Calculated properties

r2SCAN meta-GGA run on calcium nickel zinc phosphide (Ca2NiZn2P3) (P63/mmc) finished: mean Bader basin volume (Ca) = 13.3 Å³, mean Bader basin volume (Ni) = 16.4 Å³, mean Bader basin volume (Zn) = 13.6 Å³, mean Bader basin volume (P) = 25.8 Å³
r2SCAN+U run on copper fluoride (CuF2) (Pnma) finished: mean Bader basin volume (Cu) = 9.0 Å³, mean Bader basin volume (F) = 13.1 Å³
r2SCAN meta-GGA run on NbFeP2 (Pnma) finished: mean Bader basin volume (Nb) = 12.7 Å³, mean Bader basin volume (Fe) = 10.4 Å³, mean Bader basin volume (P) = 16.4 Å³
r2SCAN meta-GGA run on silver beryllium tin sulfide (Ag2BeSnS4) (I-4) finished: mean Bader basin volume (Ag) = 21.6 Å³, mean Bader basin volume (Be) = 2.0 Å³, mean Bader basin volume (Sn) = 18.2 Å³, mean Bader basin volume (S) = 26.6 Å³
r2SCAN meta-GGA run on Ca3Rh6As5 (Pmmn) finished: mean Bader basin volume (Ca) = 12.9 Å³, mean Bader basin volume (Rh) = 18.8 Å³, mean Bader basin volume (As) = 19.4 Å³
r2SCAN+rVV10 run on potassium cadmium chloride (KCd2Cl5) (Cmcm) finished: mean Bader basin volume (K) = 21.5 Å³, mean Bader basin volume (Cd) = 15.9 Å³, mean Bader basin volume (Cl) = 30.1 Å³
r2SCAN meta-GGA run on Y5Ag2Bi intermetallic (I4/mcm) finished: mean Bader basin volume (Y) = 20.1 Å³, mean Bader basin volume (Ag) = 35.1 Å³, mean Bader basin volume (Bi) = 45.7 Å³
r2SCAN meta-GGA run on lanthanum cobalt germanide (La3Co2Ge4) (C2/m) finished: mean Bader basin volume (La) = 22.8 Å³, mean Bader basin volume (Co) = 18.2 Å³, mean Bader basin volume (Ge) = 24.2 Å³
r2SCAN meta-GGA run on CaAgAuZn2 (Imm2) finished: mean Bader basin volume (Ca) = 14.3 Å³, mean Bader basin volume (Ag) = 21.7 Å³, mean Bader basin volume (Au) = 28.0 Å³, mean Bader basin volume (Zn) = 17.8 Å³
r2SCAN+rVV10 run on potassium plutonium zirconium selenide (K2Pu2ZrSe6) (C2/m) finished: mean Bader basin volume (K) = 22.1 Å³, mean Bader basin volume (Pu) = 21.5 Å³, mean Bader basin volume (Zr) = 13.7 Å³, mean Bader basin volume (Se) = 38.3 Å³
r2SCAN meta-GGA run on PtAuZn2 intermetallic (I4/mmm) finished: mean Bader basin volume (Pt) = 19.1 Å³, mean Bader basin volume (Au) = 18.4 Å³, mean Bader basin volume (Zn) = 10.9 Å³
r2SCAN meta-GGA run on CrAu5 intermetallic (C2/m) finished: mean Bader basin volume (Cr) = 11.4 Å³, mean Bader basin volume (Au) = 18.4 Å³